DFT results

crystal & space group & method & result \\
\hline
Sc2SeS & R-3m & r²SCAN & V$_{zz}$ at the S nucleus -0.77 ×10²¹ V/m²; S-site field-gradient asymmetry parameter 0.00; S quadrupolar coupling constant C$_{Q}$ (absolute value) 1.30 MHz; highest S NQR frequency 0.650 MHz \\
tetragonal BaPbSnBr$_{6}$ & P4$_{2}$nm & r²SCAN+rVV10 & V$_{zz}$ at the Ba nucleus 4.04 ×10²¹ V/m²; Ba-site field-gradient asymmetry parameter 0.22; Ba quadrupolar coupling constant C$_{Q}$ (absolute value) 23.1 MHz; highest Ba NQR frequency 11.6 MHz; V$_{zz}$ at the Pb nucleus -4.69 ×10²¹ V/m²; Pb-site field-gradient asymmetry parameter 0.70 \\